1. amorphous Ti65Zr35 oxide: r2SCAN+rVV10 (remark: a learned potential made the glass) mean Born charge (O) -2.62 e, mean Born charge (Ti) 5.11 e, mean Born charge (Zr) 5.50 e
2. a-Ge₀.₃₄Te₀.₃₅Se₀.₃₁: r2SCAN+rVV10 (remark: a learned potential made the glass) mean Born charge (Ge) 2.24 e, mean Born charge (Se) -1.69 e, mean Born charge (Te) -0.70 e
3. a-Ta₀.₄₁Hf₀.₂₇Zr₀.₂₇Al₀.₀₅O₂.₁₈: r2SCAN+rVV10 (remark: a learned potential made the glass) mean Born charge (Al) 3.28 e, mean Born charge (Hf) 5.21 e, mean Born charge (O) -2.49 e, mean Born charge (Ta) 5.95 e, mean Born charge (Zr) 5.28 e
4. amorphous Nb43Ta30Ti27 oxide: r2SCAN+rVV10 (remark: a learned potential made the glass) mean Born charge (Nb) 6.18 e, mean Born charge (O) -2.52 e, mean Born charge (Ta) 6.51 e, mean Born charge (Ti) 5.13 e
5. a-Ge₀.₁₉Se₀.₇₂S₀.₀₉: r2SCAN+rVV10 (remark: a learned potential made the glass) mean Born charge (Ge) 2.40 e, mean Born charge (S) -1.26 e, mean Born charge (Se) -0.48 e
6. a-Ge₀.₃₇Te₀.₅Se₀.₁₃: r2SCAN+rVV10 (remark: a learned potential made the glass) mean Born charge (Ge) 2.08 e, mean Born charge (Se) -2.05 e, mean Born charge (Te) -1.00 e
7. a-Hf₀.₃Nb₀.₂₇Ti₀.₂₃La₀.₂O₂.₀₄: r2SCAN+rVV10 (remark: a learned potential made the glass) mean Born charge (Hf) 5.15 e, mean Born charge (La) 4.44 e, mean Born charge (Nb) 5.69 e, mean Born charge (O) -2.47 e, mean Born charge (Ti) 4.60 e
8. amorphous aluminum silicon oxynitride (Si/(Al+Si) = 0.35, N/(N+O) = 0.5): r2SCAN+rVV10 (remark: a learned potential made the glass) mean Born charge (Al) 2.73 e, mean Born charge (N) -2.30 e, mean Born charge (O) -1.98 e, mean Born charge (Si) 3.16 e
9. amorphous silicon calcium magnesium oxynitride (Ca/(Si+Ca+Mg) = 0.17, Mg/(Si+Ca+Mg) = 0.11, N/(N+O) = 0.59): r2SCAN+rVV10 (remark: a learned potential made the glass) mean Born charge (Ca) 2.42 e, mean Born charge (Mg) 2.09 e, mean Born charge (N) -2.30 e, mean Born charge (O) -1.97 e, mean Born charge (Si) 3.09 e
10. amorphous Sb39Se28S19Te14: r2SCAN+rVV10 (remark: a learned potential made the glass) mean Born charge (S) -2.51 e, mean Born charge (Sb) 3.44 e, mean Born charge (Se) -2.32 e, mean Born charge (Te) -1.84 e
11. a-Si₀.₅Ca₀.₂₉B₀.₂₁O₁.₆: r2SCAN+rVV10 (remark: a learned potential made the glass) mean Born charge (B) 2.10 e, mean Born charge (Ca) 2.34 e, mean Born charge (O) -1.66 e, mean Born charge (Si) 3.11 e
12. a-Hf₀.₃₅Lu₀.₃₄Zr₀.₃₁O₁.₈₃: r2SCAN+rVV10 (remark: a learned potential made the glass) mean Born charge (Hf) 4.94 e, mean Born charge (Lu) 3.76 e, mean Born charge (O) -2.49 e, mean Born charge (Zr) 5.02 e
13. a-O-B (40 at.% B, balance O): r2SCAN+rVV10 (remark: a learned potential made the glass) mean Born charge (B) 2.25 e, mean Born charge (O) -1.50 e
14. a-Ge₀.₃₃Te₀.₄Se₀.₂₇: r2SCAN+rVV10 (remark: a learned potential made the glass) mean Born charge (Ge) 2.19 e, mean Born charge (Se) -1.70 e, mean Born charge (Te) -0.65 e
15. a-La₀.₂₇Te₀.₇₃O₁.₈₇: r2SCAN+rVV10 (remark: a learned potential made the glass) mean Born charge (La) 4.37 e, mean Born charge (O) -2.14 e, mean Born charge (Te) 3.85 e
16. a-Sb₀.₀₈P₀.₁₃S₀.₇₉: r2SCAN+rVV10 (remark: a learned potential made the glass) mean Born charge (P) 2.40 e, mean Born charge (S) -0.71 e, mean Born charge (Sb) 3.15 e